DFT results

The (101) surface of MnBaSb2 (space group No. 139) (outermost layer a half layer of Sb, subsurface Sb and Mn) was studied in r2SCAN+rVV10, where its tensile surface stress averaged over directions equals 0.2 N/m.